Calculated properties

| crystal | space group | system | functional | result |
|---|---|---|---|---|
| Cr2Fe | Fmmm | - | DFT-r2SCAN | E_above_hull 231 meV/atom; cohesive energy per atom 3.65 eV atom⁻¹; total DOS at the Fermi energy 0.33 per eV per atom; γ$_{bare}$ 2.31 mJ/(mol K²); density 6.83 g/cc |
| Ba$_{2}$HfOS$_{3}$ | C2/m | - | PET-MAD, harmonic, at constant volume, on a structure that the potential relaxed and DFT didn't | harmonic heat capacity at 298 K by a learned potential 159.6 J/(mol K) |
| HfZr$_{3}$Co$_{4}$Ni$_{4}$In$_{4}$ | P$\bar{4}$3m | - | PBEsol+DMFT | electronic specific heat coefficient 77.31 mJ/(mol K²) |
| Pt$_{2}$RhS$_{4}$ | Imma | - | DFT-r2SCAN | E_above_hull 100 meV/atom; cohesive energy per atom 4.54 eV atom⁻¹; total DOS at the Fermi energy 0.52 per eV per atom; γ$_{bare}$ 8.54 mJ/(mol K²); density 8.41 g/cc; ΔH$_{f}$ (incl. SOC) -0.449 eV atom⁻¹ |
| CsSi$_{2}$O$_{4}$(OH) | C2/m | - | r²SCAN, harmonic | ratio of upper to lower edge energy of the lowest-energy phonon gap with the r2SCAN meta-GGA (taken as 1 if gapless) 1.19; zero-point energy (ZPE) calculated with r2SCAN 106.6 meV/atom; r2SCAN phonon entropy S$_{ph}$(298 K) 177.3 J/(mol K) |
| perovskite LuCrO$_{3}$ | - | - | r²SCAN+U | vibrational contribution to the entropy at 50 K 6.0 J/(mol K); vibrational contribution to the entropy at 100 K 22.0 J/(mol K); vibrational contribution to the entropy at 200 K 58.5 J/(mol K); vibrational contribution to the entropy at 298 K 92.0 J/(mol K); vibrational contribution to the entropy at 600 K 166.5 J/(mol K); vibrational contribution to the entropy at 1000 K 227.0 J/(mol K) |
| Fe$_{9}$Al$_{2}$Ge | P$\bar{3}$m1 | - | PBEsol+DMFT | electronic specific heat coefficient 361.1 mJ/(mol K²) |
| Ba2MgGa7 | P-4m2 | - | DFT-r2SCAN | E_above_hull 0.0 meV/atom; cohesive energy per atom 3.05 eV atom⁻¹; total DOS at the Fermi energy 0.27 per eV per atom; γ$_{bare}$ 6.3 mJ/(mol K²); density 5.69 g/cc |
| CsDyCdSe$_{3}$ | Cmcm | - | r²SCAN+rVV10 | heat capacity at constant volume (50 K) 75.0 J/(mol K); heat capacity at constant volume (100 K) 118.8 J/(mol K); heat capacity at constant volume (200 K) 140.4 J/(mol K); heat capacity at constant volume (298 K) 145.2 J/(mol K); heat capacity at constant volume (600 K) 148.8 J/(mol K); heat capacity at constant volume (1000 K) 149.4 J/(mol K) |
| LaCoSn | P4/nmm | - | PBEsol+DMFT | electronic specific heat coefficient 21.351 mJ/(mol K²) |
| Al$_{2}$SiS | I$\bar{4}$2d | - | DFT-PBEsol | softest optical mode frequency at q = 0 (negative if unstable) 108.5 1/cm; ⟨ε$_{∞}$⟩ 10.31; coefficient of linear expansion at 300 K averaged over the three principal axes 3.407 10⁻⁶/K; Grüneisen γ(300 K) 0.428; C$_{p}$ at 300 K 85.32 J/(mol K); absolute entropy at 298.15 K 97.12 J/(mol K) |
| Ti$_{2}$GeSi$_{3}$ | C222$_{1}$ | - | DFT-r2SCAN | C$_{p}$(300 K) 135.0 J/(mol K); gravimetric heat capacity (T = 300 K) 0.534 J/g·K; molar electronic heat capacity C$_{e}$ 1.2 J/(mol K) |
| WMo$_{5}$ | C2/m | - | DFT-r2SCAN | E_above_hull 6 meV/atom; cohesive energy per atom 6.02 eV atom⁻¹; total DOS at the Fermi energy 0.53 per eV per atom; γ$_{bare}$ 7.56 mJ/(mol K²); density 11.71 g/cc; ΔH$_{f}$ (incl. SOC) 0.007 eV atom⁻¹ |
| LaAg$_{2}$Zn$_{10}$ | Fmmm | - | DFT-r2SCAN | E_above_hull 72 meV/atom; cohesive energy per atom 2.04 eV atom⁻¹; total DOS at the Fermi energy 0.33 per eV per atom; γ$_{bare}$ 10.1 mJ/(mol K²); density 7.79 g/cc |
| Mg14CoSn | P-6m2 | - | DFT-r2SCAN | E_above_hull 92 meV/atom; cohesive energy per atom 1.95 eV atom⁻¹; total DOS at the Fermi energy 0.36 per eV per atom; γ$_{bare}$ 13.8 mJ/(mol K²); density 2.51 g/cc; ΔH$_{f}$ (incl. SOC) 0.043 eV atom⁻¹ |
| BaLaCuSi$_{3}$ | Fmmm | - | DFT-r2SCAN | E_above_hull 43 meV/atom; cohesive energy per atom 4.59 eV atom⁻¹; total DOS at the Fermi energy 0.51 per eV per atom; γ$_{bare}$ 7.26 mJ/(mol K²); density 5.07 g/cc |
| NbAu$_{4}$ | C2/m | - | PBEsol+DMFT | electronic specific heat coefficient 15.245 mJ/(mol K²) |
| Sr$_{2}$BiVO$_{6}$ | Cmc2$_{1}$ | - | r²SCAN+U, harmonic, at constant volume | phonon heat capacity at 298 K in the harmonic approximation (r2SCAN+U) 199 J/(mol K) |
| RbGaS$_{2}$ | C2/c | - | r²SCAN+rVV10 | vibrational contribution to the entropy at 50 K 20.4 J/(mol K); vibrational contribution to the entropy at 100 K 53.2 J/(mol K); vibrational contribution to the entropy at 200 K 103.6 J/(mol K); vibrational contribution to the entropy at 298 K 138.4 J/(mol K); vibrational contribution to the entropy at 600 K 205.2 J/(mol K); vibrational contribution to the entropy at 1000 K 255.2 J/(mol K) |
| Sc$_{4}$Ir$_{2}$Rh | R$\bar{3}$m | (0001) face, 7.3 Å film | PBEsol+DMFT | electronic specific heat coefficient 13.734 mJ/(mol K²) |
| orthorhombic BaVS$_{3}$ | - | (110) face, 11.5 Å film | PBEsol+DMFT | electronic specific heat coefficient 26.325 mJ/(mol K²) |
| La3TaO7 | P-1 | - | DFT-r2SCAN | heat capacity at constant volume (50 K) 45 J/(mol K); heat capacity at constant volume (100 K) 109 J/(mol K); heat capacity at constant volume (200 K) 189 J/(mol K); heat capacity at constant volume (298 K) 226 J/(mol K); heat capacity at constant volume (600 K) 260 J/(mol K); heat capacity at constant volume (1000 K) 268 J/(mol K) |
| Ba$_{3}$Ca$_{4}$ | I4/mmm | - | DFT-r2SCAN | E_above_hull 22 meV/atom; cohesive energy per atom 2.04 eV atom⁻¹; total DOS at the Fermi energy 0.72 per eV per atom; γ$_{bare}$ 11.90 mJ/(mol K²); density 2.56 g/cc |
| BiNi$_{2}$ScO$_{6}$ | R3 | - | r²SCAN+U | vibrational contribution to the entropy at 50 K 9 J/(mol K); vibrational contribution to the entropy at 100 K 38 J/(mol K); vibrational contribution to the entropy at 200 K 116 J/(mol K); vibrational contribution to the entropy at 298 K 187 J/(mol K); vibrational contribution to the entropy at 600 K 339 J/(mol K); vibrational contribution to the entropy at 1000 K 461 J/(mol K) |